DFT results

Mn2WF7 (manganese tungsten fluoride) in No. 12
functional: r2SCAN with spin-orbit coupling in second variation
r2SCAN m_orb at the site with the largest local moment: 0.002 μ_B